Crystal	Symmetry	Case	Theory	Remark	Hole effective mass mh* harmonically averaged over directions [m0]	Maximum spin magnetic moment on a single atom [μB]	experiment
YCrO3	Pnma	-	vdW-DF	not the ground state	2.470	2.738	ordered moment 3 μB (orthorhombic perovskite, for Cr, neutron diffraction)
C14H8Fe2N6O4S4	P-1	at 6 GPa	HSE06+D3	-	1.569	3.199	-